MgCuBaSe3 in Cmcm by r²SCAN → elastic stiffness C11 90.5 GPa, elastic stiffness C12 42.3 GPa, elastic stiffness C13 21.6 GPa, elastic stiffness C22 53.6 GPa, elastic stiffness C23 35.2 GPa, elastic stiffness C33 77.7 GPa
AlGaAuZr in Pmmm by r²SCAN → elastic stiffness C11 194 GPa, elastic stiffness C12 95.4 GPa, elastic stiffness C13 81.3 GPa, elastic stiffness C22 198 GPa, elastic stiffness C23 108 GPa, elastic stiffness C33 181 GPa
Ga3Zn4MgLa2 in P-4m2 by r²SCAN → elastic stiffness C11 139 GPa, elastic stiffness C12 29.5 GPa, elastic stiffness C13 50.0 GPa, elastic stiffness C33 115 GPa, elastic stiffness C44 57.6 GPa, elastic stiffness C66 48.4 GPa
Zn4MgCa2Si3 in P-4m2 by r²SCAN → elastic stiffness C11 136 GPa, elastic stiffness C12 36.6 GPa, elastic stiffness C13 33.5 GPa, elastic stiffness C33 156 GPa, elastic stiffness C44 53.4 GPa, elastic stiffness C66 42.9 GPa
Al2AuMg in Cmcm by r²SCAN → elastic stiffness C11 157 GPa, elastic stiffness C12 48.7 GPa, elastic stiffness C13 87.6 GPa, elastic stiffness C22 175 GPa, elastic stiffness C23 62.6 GPa, elastic stiffness C33 132 GPa
ZnCaSrP2 in Cmc21 by r²SCAN → elastic stiffness C11 137 GPa, elastic stiffness C12 29.0 GPa, elastic stiffness C13 22.6 GPa, elastic stiffness C22 56.6 GPa, elastic stiffness C23 30.9 GPa, elastic stiffness C33 69.9 GPa
Ba(PF6)F in P-1 by r²SCAN → elastic stiffness C44 16.9 GPa, elastic stiffness C55 13.4 GPa, elastic stiffness C66 11.3 GPa, elastic stiffness C14 0.1 GPa, elastic stiffness C15 -2.5 GPa, elastic stiffness C16 -2.6 GPa
FePdOTe in P4/nmm by r²SCAN → elastic stiffness C11 165 GPa, elastic stiffness C12 115 GPa, elastic stiffness C13 33.0 GPa, elastic stiffness C33 116 GPa, elastic stiffness C44 6.0 GPa, elastic stiffness C66 93.7 GPa
Ba2NiO6H6 in P21/c by r²SCAN+U → elastic stiffness C46 3.3 GPa
Al6Pd5Ni in Immm by r²SCAN → elastic stiffness C11 278 GPa, elastic stiffness C12 148 GPa, elastic stiffness C13 88.1 GPa, elastic stiffness C22 219 GPa, elastic stiffness C23 149 GPa, elastic stiffness C33 275 GPa
Nd3Pt2 in R-3 by r²SCAN → elastic stiffness C11 90.3 GPa, elastic stiffness C12 66.2 GPa, elastic stiffness C13 60.5 GPa, elastic stiffness C33 97.4 GPa, elastic stiffness C44 14.8 GPa, elastic stiffness C14 -6.0 GPa
Pd4TiZrHfP4 in Pm by r²SCAN → elastic stiffness C44 76.5 GPa, elastic stiffness C55 62.6 GPa, elastic stiffness C66 86.5 GPa, elastic stiffness C15 5.8 GPa, elastic stiffness C25 -7.0 GPa, elastic stiffness C35 7.9 GPa